We ran r2SCAN meta-GGA on LuFe2 in P63/mmc and found that its Lu local moment is -0.45 μ_B.

When Zr5Au3 in P63/mcm is calculated with r2SCAN meta-GGA, the Au local moment is 0.05 μ_B.

We ran r2SCAN meta-GGA on YbPdO3 in Cmcm and found that its Yb local moment is 0.76 μ_B and its Pd local moment is -0.43 μ_B.

When Sr3EuN2Cl2 in Cm is calculated with r2SCAN meta-GGA, the Eu local moment is 6.66 μ_B.

We ran r2SCAN+U on Ba2CuTi2F14 in C2/c and found that its Cu local moment is 0.78 μ_B.

In the lab, MnSi (B20, P213) shows an ordered moment of 0.4 μB (for Mn, approximate, low-temperature helical phase). When MnSi in P21/c is calculated with r2SCAN meta-GGA, the Mn local moment is 2.07 μ_B and the Si local moment is -0.13 μ_B.

When SrCrNiP2 in I-4m2 is calculated with r2SCAN meta-GGA, the Cr local moment is 2.27 μ_B, the Ni local moment is -0.44 μ_B and the P local moment is -0.11 μ_B.

We ran r2SCAN meta-GGA on FeCo14Ni in Amm2 and found that its Fe local moment is 2.98 μ_B and its Ni local moment is 0.78 μ_B.

We ran r2SCAN meta-GGA on Mn3Sn2Ge in P6/mmm and found that its Mn local moment is 2.76 μ_B, its Sn local moment is -0.12 μ_B and its Ge local moment is -0.27 μ_B.

We ran r2SCAN meta-GGA on EuIrAgH6 in F-43m and found that its Eu local moment is 6.70 μ_B.

When CoTeSe in P213 is calculated with r2SCAN meta-GGA, the Co local moment is 1.14 μ_B and the Te local moment is -0.05 μ_B.

When BaSrCa4 in F-43m is calculated with r2SCAN meta-GGA, the Ba local moment is 0.09 μ_B and the Sr local moment is -0.09 μ_B.

When Ni2MnSe6 in C2/m is calculated with r2SCAN+rVV10, the Ni local moment is 0.11 μ_B and the Mn local moment is 3.23 μ_B.

We ran r2SCAN+U on CsMo(AsO4)2 in P-1 and found that its Mo local moment is 0.55 μ_B.

We ran r2SCAN meta-GGA on YNbFe4 in F-43m and found that its Y local moment is -0.37 μ_B, its Nb local moment is -1.32 μ_B and its Fe local moment is 2.56 μ_B.

We ran r2SCAN+U+rVV10 on K2CoBr6 in R-3m and found that its Co local moment is 2.08 μ_B and its Br local moment is -0.13 μ_B.

We ran r2SCAN meta-GGA on Mn2CoB2 in P4/mbm and found that its Mn local moment is 2.78 μ_B, its Co local moment is 1.66 μ_B and its B local moment is -0.14 μ_B.

We ran r2SCAN+rVV10 on C12H10Cl2CuN2O5 in P-1 and found that its Cu local moment is 0.61 μ_B.

When Ag2MnHCl6 in Pnnm is calculated with r2SCAN+U, the Ag local moment is -0.07 μ_B and the Mn local moment is 3.96 μ_B.

We ran r2SCAN+rVV10 on MnPdTe3 in Pm and found that its Mn local moment is 3.86 μ_B and its Pd local moment is -0.10 μ_B.

We ran r2SCAN meta-GGA on ZrSnS2 in P63/mmc and found that its Zr local moment is 0.30 μ_B.

We ran r2SCAN meta-GGA on YCo2As2 in I4/mmm and found that its Co local moment is 0.92 μ_B.

When Fe2Al in Cmcm is calculated with r2SCAN meta-GGA, the Al local moment is -0.11 μ_B.

When Cs3Ce3MnS8 in R-3m is calculated with r2SCAN+rVV10, the Ce local moment is 0.44 μ_B and the Mn local moment is 4.43 μ_B.